Computed values

| Formula | Method | Remark | Thermal conductivity at 600 K from Allen-Feldman theory [W m⁻¹ K⁻¹] |
|---|---|---|---|
| amorphous Sb27Ge17Se56 | r2SCAN+rVV10 | a learned potential made the glass; this method failed its lab check; its conductivities tend to be low | 0.160 |